Task: estimate the DFT (r2SCAN) result for copper cadmium gallium selenide (CuCd2GaSe4) (I-42m, no. 121).
Answer: band gap's slope at 300 K (by vibrations at a fixed lattice) -0.12 meV/K, band gap's zero point shift (by vibrations at a fixed lattice) -34 meV and band gap's shift at 300 K (by vibrations at a fixed lattice) -58 meV

Task: estimate the DFT (r2SCAN) result for ZnTiO3 (Cmc21).
Answer: band gap's slope at 300 K (by thermal expansion) -0.19 meV/K, band gap's zero point shift (by thermal expansion) -15 meV and band gap's shift at 300 K (by thermal expansion) -60 meV

Q: What does DFT (r2SCAN) give for Sr2ZnSbN (P21/m)?
A: The band gap's slope at 300 K is -0.12 meV/K, the band gap's zero point shift is -66 meV, the band gap's shift at 300 K is -85 meV, the band gap's change from 0 to 300 K is -19 meV and the mean electronic permittivity is 8.10.